First-principles data

* YRuGe3 (I4mm): DFT (r2SCAN) volume of the conventional unit cell 189.4 Å³, number of formula units Z 2, volume per atom 18.94 Å³